First-principles data

DFT-r2SCAN run on sodium zinc arsenate (I-4), +2% [100] uniaxial strain, lateral dimensions fixed (remark: doubtful: two programs disagree under PBEsol) finished: d_min(O–first shell) = 1.693 Å, longest O bond length in the first coordination shell = 1.695 Å
DFT-r2SCAN run on Ba2IrO6 (Fm-3m), (110) biaxial strain, ε∥ = +4.5%, ε⊥ = 0 (remark: doubtful) finished: d_min(O–first shell) = 1.866 Å, longest O bond length in the first coordination shell = 1.878 Å